{"formula": "P-4m2 InGaP2(001) [zincblende (100)]/Pa-3 FeS2(100) interface", "xc": "r2SCAN+rVV10 with HSE06 band edges", "VBO (InGaP2 relative to FeS2) [eV]": 1.13, "CBO (InGaP2 relative to FeS2) [eV]": 0.67}
{"formula": "Pna21 MgGeN2(100)/Pnma Ca2GeO4(100) interface", "xc": "r2SCAN+rVV10 with HSE06 band edges", "VBO (MgGeN2 relative to Ca2GeO4) [eV]": 1.78, "CBO (MgGeN2 relative to Ca2GeO4) [eV]": 0.50}